First-principles data

We ran Boltzmann equation in PET-MAD, on a structure that the potential relaxed and DFT didn't on monoclinic Ga6N4O3 (Cm) (temperature: 300) and found that its κ_C/(κ_P + κ_C) at 300 K (phonon BTE, ML potential) is 1.03 %, its MLIP-BTE ratio of four-phonon to total scattering for heat-conducting modes at T = 300 K is 24.0 %, its mean free path above which phonons carry half of the heat at 300 K (Boltzmann transport, machine-learned potential) is 57.9 nm, its phonon thermal conductivity along a at 300 K from the BTE with MLIP force constants is 29.41 W/m·K, its phononic thermal conductivity κ_ph parallel to the crystallographic b axis at 300 K from the BTE with a machine learning potential (MLP) is 7.75 W/m·K and its κ_L along c at 300 K (MLIP-BTE) is 20.21 W/m·K.

When tetragonal CuMo2Rh (I4/mmm) is calculated with r²SCAN, the mean atomic volume is 14 Å³ per atom.

When orthorhombic Ba3OP2 (Pbam) is calculated with r2SCAN+rVV10, the mean atomic volume is 27 Å³ per atom.

We ran r²SCAN on orthorhombic Ba4Ge3In (Pmm2) and found that its G is 18.9 GPa, its Young modulus is 47.0 GPa, its Poisson's ratio σ is 0.24, its crystallographic density D_x is 5.19 g cm⁻³, its bulk modulus B is 30.0 GPa and its universal anisotropy factor A_U is 0.64.

We ran HSE06 on a sheet of Ge2SeTe and found that its calculated energy gap is 0.9 eV.

When trigonal F6GaInMg (P312) (calculated at 300 K) is calculated with r²SCAN, the median group velocity of heat-carrying phonons along the direction of lowest thermal conductivity is 1.1 km/s and the median relaxation time τ of the heat carriers in the most thermally resistive direction is 1.7 ps.

When trigonal Sn2SrTe3 (P-3m1) is calculated with r²SCAN, the mean atomic volume is 34 Å³ per atom.

When monoclinic Al2Ca3Ge4 (C2/m) is calculated with r²SCAN, the ε″ (interband, 3 eV) is 20 and the ε″ (interband, 5 eV) is 7.5.

We ran HSE06 on monoclinic O4TeZn (P2/c) (constrained to the ZnWO4 lattice) and found that its calculated energy gap is 2.9 eV.

When cubic Hf4NiPd7Zn4 (P-43m) is calculated with MGGAC, the calculated energy gap is 0.0 eV.

When a cubic TiN(100)/InSe(0001) [P-6m2] junction is calculated with r2SCAN+rVV10, the minimum interfacial distance is 3.02 angstrom and the interface dipole potential is -1.33 eV.

When monoclinic Au2HgSSe3Si (Cm) is calculated with r2SCAN-L, the reciprocal of the direction-averaged inverse hole effective mass is 0.520 mₑ.